First-principles data

r²SCAN+rVV10 run on WAlO5 [Pc] finished: formation energy = -2.47 eV per atom
r²SCAN+rVV10 run on Sn2InCuSiN4 [P-1] finished: formation energy = -0.28 eV per atom
r2SCAN run on SnAlV6 [Pm-3] finished: formation energy = -0.15 eV per atom
PBEsol run on Ba4Ge3S9Cl2 [P63] finished: formation energy = -1.43 eV per atom